DFT (PBEsol) run on orthorhombic MgTiAu4 (space group Cmmm) finished: volume of the conventional unit cell (Z = 2) = 200.1 Å³, volume per atom = 16.67 Å³
PET-OMat-S (machine-learned potential) run on tetragonal SrPdIrGe2 (space group I-4m2) finished: unit cell volume = 199.9 Å³, number of atoms in the cell = 10
BLYP+D3 run on CdIn2GeN4 (space group I-42m) finished: cell volume = 245.1 Å³, number of formula units Z = 2
DFT (r2SCAN) run on Co8FeS8 (space group Fm-3m) finished: cell volume = 910.5 Å³, number of atoms in the cell = 68
DFT (PBEsol) run on tetragonal Ti3Co5Al2 (space group P4/mmm) finished: volume of the conventional unit cell = 121.5 Å³, number of atoms in the cell = 10
DFT (r2SCAN) run on rhombohedral sodium azide (space group R-3m) finished: cell volume V (hexagonal axes) = 172.2 Å³, number of formula units Z = 3
DFT (LDA) run on MgAgInSeS2 (space group Cm) finished: unit cell volume = 289.0 Å³, number of formula units Z = 2
DFT (LDA) run on rhombohedral Sb3Te2 (space group R-3m) finished: cell volume V (hexagonal axes) = 447.4 Å³, number of formula units Z = 3
DFT (r2SCAN) run on hexagonal KPd5 (space group P6/mmm) finished: unit cell volume (6 atoms) = 111.4 Å³, volume per atom = 18.57 Å³
DFT (r2SCAN) run on tetragonal ZrNbGe (space group P4/nmm) finished: conventional cell volume (Z = 2) = 112.0 Å³
DFT (PBE) run on tetragonal Ba2ZnN2 (space group I4/mmm) finished: conventional cell volume (10 atoms) = 228.5 Å³
r2SCANh run on monoclinic Cs12Li5AuTa6O24 (space group Cm) finished: volume of the conventional unit cell = 2019 Å³, number of atoms in the cell = 96
DFT (r2SCAN) run on trigonal CuInNF (space group P3m1) finished: cell volume (Z = 1) = 61.02 Å³, volume per atom = 15.26 Å³
DFT (PBEsol) run on rhombohedral AgCdAl8 (space group R3m) finished: unit cell volume (hexagonal axes) = 500.7 Å³, number of atoms in the cell = 30
DFT (PBEsol) run on monoclinic Sc6SiS5 (space group C2/m) finished: unit-cell volume (Z = 2) = 420.5 Å³
DFT (PBEsol) run on monoclinic SnGe3O8 (space group P2) finished: unit-cell volume = 118.8 Å³, number of formula units Z = 1
DFT (PBEsol) run on orthorhombic PdCd2Zn (space group Pmm2) finished: unit cell volume = 66.98 Å³, number of formula units Z = 1
DFT (r2SCAN) run on tetragonal lithium peroxide (space group P42/mmc) finished: conventional cell volume (4 atoms) = 41.39 Å³, volume per atom = 10.35 Å³
DFT (r2SCAN) run on SrAg3As2 (space group C2/m) finished: unit cell volume (Z = 4) = 516.2 Å³
hybrid DFT (HSE06) run on monoclinic ScTaIr2 (space group Pm) finished: conventional cell volume (Z = 1) = 65.58 Å³
DFT (r2SCAN) run on rhombohedral Ag12Ga6Sn (space group R-3) finished: cell volume (hexagonal axes, Z = 3) = 992.4 Å³
r2SCAN+rVV10 run on trigonal Ca2NbN2 (space group P-3m1) finished: unit-cell volume = 80.15 Å³, number of formula units Z = 1
DFT (r2SCAN) run on tetragonal Ba2AgAsO6 (space group I4/m) finished: cell volume V (Z = 2) = 273.4 Å³
DFT (r2SCAN) run on NbTa2O6 (space group P-3m1) finished: unit-cell volume (9 atoms) = 91.73 Å³